Calculated properties

rhombohedral TlErSe₂ (#166) / r2SCAN+rVV10 / specific heat at constant volume at 298 K: 0.184 J/(g K)
Mg(HSO4)2 (P21/c) / r²SCAN / specific heat at constant volume at 298 K: 0.848 J/(g K)